Calculated properties

tetragonal MoTlF₈ (space group I4̄m2) was studied in r2SCAN+U, where its cell volume equals 246.2 Å³ and its number of atoms in the cell equals 20.

Within MACE-MPA-0 (machine-learned potential), monoclinic Ga₂In₂PAs₂Sb (space group Pm) is found to have a cell volume of 219.1 Å³ and a number of formula units Z of 1.

Within PET-OMat-S (machine-learned potential), tetragonal Sn₅Fe (space group I4/mcm) is found to have a cell volume of 589.0 Å³ and a number of formula units Z of 4.

Ta3Mn3Sn2 (space group P-6m2) was studied in MACE-MPA-0 (machine-learned potential), where its cell volume (Z = 1) equals 138.1 Å³ and its volume per atom equals 17.26 Å³.

Within r2SCAN meta-GGA, cubic GaSe (space group Fm3̄m) is found to have a cell volume of 163.6 Å³, a number of atoms in the cell of 8 and a volume per atom of 20.45 Å³.

tetragonal Al₈Ag (space group I4/mmm) was studied in DFT-LDA, where its cell volume equals 283.1 Å³, its number of atoms in the cell equals 18 and its volume per atom equals 15.73 Å³.

Within r2SCAN meta-GGA, cubic HgIrNaH₆ (space group F4̄3m) is found to have a cell volume of 343.4 Å³, a number of atoms in the cell of 36 and a volume per atom of 9.540 Å³.

monoclinic Zn₃Cd₂S₂Se₃ (space group Cm) was studied in DFT (PBEsol), where its cell volume equals 466.3 Å³, its number of formula units Z equals 2 and its volume per atom equals 23.31 Å³.

CaSnTe2 (space group C2/m) was studied in PET-OMat-S (machine-learned potential), where its cell volume (8 atoms) equals 263.7 Å³.

In5NAs3Sb (space group R3m) was studied in DFT (PBEsol), where its cell volume (hexagonal axes, Z = 3) equals 798.4 Å³.

tetragonal Ag₈Ta (space group I4/mmm) was studied in DFT (PBEsol), where its cell volume (Z = 2) equals 302.0 Å³.

Within r2SCAN meta-GGA, tetragonal ZnCu₂Pd (space group I4̄m2) is found to have a cell volume of 102.3 Å³ and a number of formula units Z of 2.

Within r2SCAN meta-GGA, monoclinic NbBr₅ (space group C2/m) is found to have a cell volume (24 atoms) of 814.6 Å³.

Within DFT (PBE), cubic HfMgLa₂O₆ (space group Fm3̄m) is found to have a cell volume (40 atoms) of 527.6 Å³ and a volume per atom of 13.19 Å³.

rhombohedral Pb₃GeSe₄ (space group R3̄m) was studied in SOGGA11, where its cell volume (hexagonal axes) equals 629.9 Å³, its number of atoms in the cell equals 24 and its volume per atom equals 26.25 Å³.

CdGa2SnN4 (space group Pmn21) was studied in r2SCAN meta-GGA, where its cell volume (16 atoms) equals 213.1 Å³.

monoclinic SnSe₂ (space group P2₁/c) was studied in r2SCAN+rVV10, where its cell volume (48 atoms) equals 1598 Å³.

orthorhombic MoTeSe (space group Pnma) was studied in r2SCAN+D4, where its cell volume (12 atoms) equals 284.3 Å³.

orthorhombic CrTl₂FCl₃ (space group Immm) was studied in DFT (PBEsol) (remark: doubtful: it relaxed to a cell whose proportions differ from the given one's by over 8%), where its cell volume equals 328.8 Å³, its number of formula units Z equals 2 and its volume per atom equals 23.49 Å³.

trigonal Fe₃Y₂Si₆ (space group P3̄m1) was studied in r2SCAN meta-GGA, where its cell volume equals 168.3 Å³ and its number of formula units Z equals 1.

tetragonal ReUPN (space group P4/nmm) was studied in r2SCAN meta-GGA, where its cell volume (Z = 2) equals 123.7 Å³ and its volume per atom equals 15.46 Å³.

monoclinic GaSc₂YN₄ (space group Pm) was studied in SevenNet-0 (machine-learned potential), where its cell volume equals 112.9 Å³, its number of atoms in the cell equals 8 and its volume per atom equals 14.11 Å³.

trigonal Ga₃N₂As (space group P3m1) was studied in PET-MAD-S 1.6 (machine-learned potential), where its cell volume (6 atoms) equals 87.73 Å³.

monoclinic Al₄Y₃N₇ (space group C2/m) was studied in PET-OMat-S (machine-learned potential), where its cell volume equals 323.9 Å³, its number of formula units Z equals 2 and its volume per atom equals 11.57 Å³.

Within SevenNet-l3i5 (machine-learned potential), trigonal Mg₄PbCaS₆O₂₄ (space group P3̄) is found to have a cell volume of 479.8 Å³ and a number of atoms in the cell of 36.

Within DFT (PBEsol), cubic AuNb₃ (space group Pm3̄n) is found to have a cell volume (8 atoms) of 138.5 Å³.

Within PBE+U, tetragonal Tc₂Co₂O₇ (space group I4₁/amd) is found to have a cell volume (44 atoms) of 497.6 Å³ and a volume per atom of 11.31 Å³.

tetragonal AlGaSrSe₄ (space group P4/nbm) was studied in SG4, where its cell volume (Z = 2) equals 361.6 Å³.

Within r2SCAN meta-GGA, monoclinic Ta₂AgTe₄ (space group Pm) is found to have a cell volume (Z = 1) of 183.7 Å³.

AgCrF4 (space group P21/c) was studied in r2SCAN+U, where its cell volume equals 158.0 Å³ and its number of atoms in the cell equals 12.

orthorhombic CuNaCl₂ (space group Pnma) was studied in r2SCAN meta-GGA, where its cell volume (16 atoms) equals 364.2 Å³.

C10H8MnO6 (space group C2/c) was studied in r2SCAN+rVV10, where its cell volume equals 1008 Å³ and its number of formula units Z equals 4.